Computed values

1. calcium monocarbide in C2/m, #12: r2SCAN meta-GGA unit cell volume 180.3 Å³, number of formula units Z 4